DFT results

AgCsO (I4/mmm) was studied in MACE-MPA-0 (machine-learned potential), where its unit cell volume (Z = 8) equals 676.9 Å³ and its volume per atom equals 28.21 Å³.

KRbLaYS4 (P2/m) was studied in DFT (LDA), where its unit cell volume (Z = 1) equals 212.2 Å³ and its volume per atom equals 26.52 Å³.

silver bismuth disulfide (R-3m) was studied in PET-OMat-S (machine-learned potential), where its conventional cell volume (hexagonal axes, 12 atoms) equals 270.8 Å³.

AgSrP (P6₃/mmc) was studied in optB88-vdW, where its volume of the conventional unit cell equals 142.8 Å³ and its number of atoms in the cell equals 6.

Within PET-OMAD-S (machine-learned potential), SnBa₂S₃ (P-3m1) is found to have a cell volume V of 175.7 Å³, a number of formula units Z of 1 and a volume per atom of 29.29 Å³.

SnHgSrBa (F-43m) was studied in BEEF-vdW, where its unit cell volume equals 584.1 Å³ and its number of formula units Z equals 4.

V2Os (I4/mmm) was studied in DFT (PBE), where its cell volume V equals 81.24 Å³ and its number of atoms in the cell equals 6.

spinel MgGa2O4 (Fd-3m) was studied in DFT (LDA), where its unit-cell volume equals 578.4 Å³ and its number of atoms in the cell equals 56.

Within HSE12, Y6InBiCO (F-43m) is found to have a unit cell volume of 902.8 Å³, a number of formula units Z of 4 and a volume per atom of 22.57 Å³.

Pd7Pb (Fm-3m) was studied in DFT (r2SCAN), where its unit cell volume (Z = 4) equals 507.3 Å³ and its volume per atom equals 15.85 Å³.

AlGa₇As₇P (R3m) was studied in PET-MAD-S 1.6+D3(BJ) (machine-learned potential), where its unit-cell volume (hexagonal axes) equals 1062 Å³ and its number of formula units Z equals 3.

Zn₄Cs₄AsP₃ (Imm2) was studied in DFT (PBEsol), where its volume of the unit cell equals 670.9 Å³, its number of formula units Z equals 2 and its volume per atom equals 27.95 Å³.

Within DFT (r2SCAN), Zr7P4O8 (P-1) is found to have a cell volume (19 atoms) of 306.9 Å³.

CrP₂N₄ (P2/c) was studied in r2SCAN+rVV10, where its cell volume V equals 625.0 Å³ and its number of formula units Z equals 6.

W₃HfN₄ (Cmmm) was studied in vdW-DF-C09, where its cell volume (Z = 2) equals 167.3 Å³.

Within DFT (PBEsol), CuZnCa₂Ba₂ (Amm2) is found to have a unit cell volume of 423.2 Å³, a number of atoms in the cell of 12 and a volume per atom of 35.26 Å³.